Within AM05, LaZn2GaAl [No. 44] is found to have a density of states within about 0.2 eV of the Fermi energy of 0.292 states/eV per atom.
Within r²SCAN+D3(BJ)+SOC, Ta5Nb3 [No. 229] (remark: doubtful) is found to have a density of states within about 0.2 eV of the Fermi energy of 1.392 states/eV per atom.
Within hybrid DFT (HSE06), VW2N3 [No. 8] is found to have a density of states within about 0.2 eV of the Fermi energy of 0.440 states/eV per atom.
Ta2VSiC4 [P3m1] was studied in DFT (r2SCAN), where its density of states within about 0.2 eV of the Fermi energy equals 0.514 states/eV per atom.
Ir2VAl [No. 225] was studied in DFT (PBEsol), where its density of states within about 0.2 eV of the Fermi energy equals 1.167 states/eV per atom, its mean Fermi speed equals 1.787 10⁵ m/s, its spin polarization around the Fermi energy equals 72.85 % and its maximum atom-resolved spin moment equals 1.204 Bohr magnetons.
Within optB86b-vdW, Ir4Cu3 [No. 146] (external pressure of 5 GPa) is found to have a density of states within about 0.2 eV of the Fermi energy of 0.967 states/eV per atom.
Within DFT (r2SCAN), TiMoNi2Al4 [Pmm2] is found to have a density of states within about 0.2 eV of the Fermi energy of 0.594 states/eV per atom.
Within optPBE-vdW, BaAuSi [No. 187] is found to have a density of states within about 0.2 eV of the Fermi energy of 0.819 states/eV per atom and a mean Fermi speed of 3.680 10⁵ m/s.
Co4AuGa5 [No. 123] was studied in DFT (PBEsol), where its density of states within about 0.2 eV of the Fermi energy equals 0.560 states/eV per atom, its maximum atom-resolved spin moment equals 0.000 Bohr magnetons and its spin polarization around the Fermi energy equals 17.70 %.
BaAlBr6 [No. 225] (in the unit cell of CaAlBr6) was studied in HSEsol, where its density of states within about 0.2 eV of the Fermi energy equals 0.932 states/eV per atom.
Pb2GeSn [No. 156] was studied in r²SCAN+SOC, where its density of states within about 0.2 eV of the Fermi energy equals 0.164 states/eV per atom.
Within MGGAC, WPt2Ni(100) surface [No. 139] (9.5 Å thick) is found to have a density of states within about 0.2 eV of the Fermi energy of 0.671 states/eV per atom.
Within DFT (r2SCAN), Ta2NiPt [No. 25] (external pressure of 2 GPa) is found to have a density of states within about 0.2 eV of the Fermi energy of 0.929 states/eV per atom and a mean Fermi speed of 3.269 10⁵ m/s.
BeSn2ZnTe4 [No. 12] ((001) in-plane biaxial strain of -3%) was studied in DFT (r2SCAN), where its density of states within about 0.2 eV of the Fermi energy equals 0.263 states/eV per atom.
Within HISS, LaCoRh [No. 74] (remark: not the ground state) is found to have a density of states within about 0.2 eV of the Fermi energy of 0.350 states/eV per atom, a spin polarization around the Fermi energy of -21.14 % and a maximum atom-resolved spin moment of 2.008 Bohr magnetons.
Within DFT (PBEsol), La4InGaN2 [No. 187] is found to have a density of states within about 0.2 eV of the Fermi energy of 1.097 states/eV per atom, a Voigt–Reuss–Hill shear modulus of 14.48 GPa, a modulus of elasticity (Hill average) of 40.29 GPa, a stiffness matrix element C11 of 78.74 GPa, a stiffness matrix element C12 of 52.74 GPa and a stiffness matrix element C13 of 48.82 GPa.
Ru2Co2Ag [I4mm] (on the lattice of Ru2Co2Cu) was studied in MGGAC, where its density of states within about 0.2 eV of the Fermi energy equals 0.843 states/eV per atom, its spin polarization around the Fermi energy equals -18.67 % and its maximum atom-resolved spin moment equals 1.698 Bohr magnetons.
NiPd5Si3 [No. 119] (uniaxial [100] strain of -0.5%) was studied in HSEsol, where its density of states within about 0.2 eV of the Fermi energy equals 0.333 states/eV per atom, its elastic strain energy equals 0.203 meV per atom and its uniaxial stress (tension positive) equals -0.899 GPa.
In2AlP3 [No. 164] (ε_biax = -3% in the (0001) plane, all other strains zero) was studied in DFT (LDA), where its density of states within about 0.2 eV of the Fermi energy equals 0.474 states/eV per atom.
TaAlSi [P3112] was studied in SCAN, where its density of states within about 0.2 eV of the Fermi energy equals 0.416 states/eV per atom.
Within DFT (r2SCAN), NiAg3In2 [P2/m] is found to have a density of states within about 0.2 eV of the Fermi energy of 0.333 states/eV per atom, an unscreened plasma energy averaged over polarisation directions of 6.605 eV and a product of resistivity and electron mean free path, averaged over directions of 10.80 10⁻¹⁶ Ω m².
Within hybrid DFT (HSE06), La4CoBi2(100) surface [No. 139] (7.4 Å thick) is found to have a density of states within about 0.2 eV of the Fermi energy of 0.673 states/eV per atom.
Within r²SCAN+SOC, ScPt6Al [No. 123] is found to have a density of states within about 0.2 eV of the Fermi energy of 0.629 states/eV per atom.
Hf2Mn3Ir [No. 166] ((11-20) in-plane biaxial strain of -3%) was studied in DFT (r2SCAN) (remark: not the ground state), where its density of states within about 0.2 eV of the Fermi energy equals 0.737 states/eV per atom, its spin polarization around the Fermi energy equals 21.09 %, its maximum atom-resolved spin moment equals 2.815 Bohr magnetons, its elastic strain energy equals 26.54 meV per atom and its mean in-plane stress σ_∥ (positive = tensile) equals -7.785 GPa.